crystal  symmetry  case  theory  Seebeck coefficient at 600 K and a carrier concentration of 1e+18 cm⁻³ [μV/K]  Seebeck coefficient at 600 K and a carrier concentration of 1e+19 cm⁻³ [μV/K]  Seebeck coefficient at 600 K and a carrier concentration of 1e+20 cm⁻³ [μV/K]  Seebeck coefficient at 600 K and a carrier concentration of 1e+21 cm⁻³ [μV/K]
Sr<sub>2</sub>ScTaS<sub>6</sub>  #14  free carriers (electrons)  HSE06 with spin–orbit coupling  -650  -452  -260  -88